* HfPd$_{2}$Si (space group P6$_{3}$/mmc): LAK volume of the unit cell (Z = 2) 134.5 Å³
* RuO2 (space group P42/mnm): MACE-MPA-0 (machine-learned potential) volume of the unit cell 65.84 Å³, number of atoms in the cell 6
* BiSb$_{3}$Se$_{2}$Te$_{4}$ (space group Cm): PET-OMAD-S (machine-learned potential) volume of the unit cell 609.5 Å³, number of formula units Z 2
* Cs3RbH2 (space group R-3m): r2SCAN+rVV10 volume of the unit cell (hexagonal axes, 36 atoms) 1801 Å³, volume per atom 50.03 Å³
* Na$_{2}$LiAuO$_{2}$ (space group Fmmm): r2SCAN volume of the unit cell 763.7 Å³, number of formula units Z 8
* Mn6OF11 (space group Amm2): PBE+U volume of the unit cell 481.7 Å³, number of atoms in the cell 36
* C$_{5}$Ge$_{3}$Si$_{2}$ (space group R3m): GFN1-xTB (tight binding) (remark: doubtful: it relaxed to a cell whose proportions differ from the given one's by over 8%) volume of the unit cell (hexagonal axes) 373.2 Å³, number of formula units Z 3
* ZnInSnN$_{3}$ (space group Cc): r2SCAN volume of the unit cell (Z = 4) 341.2 Å³
* ordered Cs$_{0.5}$Na$_{0.5}$Cl (space group Cmcm): PET-OMAD-S (machine-learned potential) volume of the unit cell 479.2 Å³, number of atoms in the cell 16
* CaTl2SnSe4 (space group I-42m): PBE0-1/3 volume of the unit cell (Z = 2) 474.8 Å³
* Nb$_{5}$CrGa$_{2}$ (space group P$\bar{4}$m2): PET-OMat-S (machine-learned potential) volume of the unit cell (Z = 1) 133.5 Å³
* monocalcium silicate (space group P2$_{1}$2$_{1}$2$_{1}$): r2SCAN volume of the unit cell (20 atoms) 258.0 Å³